First-principles data

trigonal I7 Li1 O18 (space group P3, #143)
functional: r²SCAN+rVV10
formation energy: -0.39 eV atom⁻¹

hexagonal KCH3 (space group P63mc, #186)
functional: r²SCAN
formation energy: -0.17 eV atom⁻¹

monoclinic Am2 La1 Ni1 O6 (space group P2/m, #10)
functional: r²SCAN
formation energy: -2.85 eV atom⁻¹

EuTcH8 (space group C2/m)
functional: r²SCAN
formation energy: -0.29 eV atom⁻¹

K2NbCl4F2 (space group C2/m)
functional: r²SCAN+rVV10
formation energy: -2.44 eV atom⁻¹

trigonal Ag1 Cu2 Ru1 (space group P3m1, #156)
functional: PET-OMAD-S (machine-learned potential)
formation energy: 0.29 eV atom⁻¹

Hg3Te2Br2 (space group I213)
functional: r²SCAN+rVV10
formation energy: -0.41 eV atom⁻¹

monoclinic Bi1 Nb1 O6 Sr2 (space group Pc, #7)
functional: r²SCAN
formation energy: -2.69 eV atom⁻¹

trigonal Cl2 P3 Zr4 (space group P-3m1, #164)
functional: rev-vdW-DF2
formation energy: -1.56 eV atom⁻¹

La6MgSn (space group Fm-3m)
functional: r²SCAN
formation energy: -0.30 eV atom⁻¹

tetragonal Bi1 Nb1 Ta2 (space group P4/mmm, #123)
functional: r²SCAN+rVV10
formation energy: 0.02 eV atom⁻¹

LiLa4RhSi4 (space group P21/m)
functional: GGA-PBE
formation energy: -0.72 eV atom⁻¹